Crystal, Symmetry, Case, Theory, Remark, Result
Ca₆TlCl₁₃, "R-3, rhombohedral", -, r²SCAN, -, mass per unit volume 2.40 g/cm³; energy relative to the most stable decomposition products 78 meV per atom; E_coh per atom 4.09 eV per atom
Sr2ZnN2, I4/mmm, +0.75% biaxial strain in the (001) plane, TASK, -, calculated Eg^dir 1.938 eV
NaTm2AgTe4, C2/m, -, HSEsol, 4f levels left out, calculated direct band gap 1.63 eV
perovskite lanthanum tungsten nitride, -, -, HSE06 with spin-orbit coupling, -, offset of the lowest direct bandgap above the fundamental bandgap (HSE06 hybrid functional with spin–orbit interaction) 0.25 eV; HSE06 band gap reduction due to spin-orbit coupling 0.11 eV